| Crystal | Symmetry | System | Method | Calculated bandgap energy [eV] |
|---|---|---|---|---|
| CeLi2In | P4/mmm | under +1.5% shear between [001] and [100] | DFT-r2SCAN | 0.0 |
| Li2CdSnS3Se | Cm | - | optB86b-vdW | 1.6 |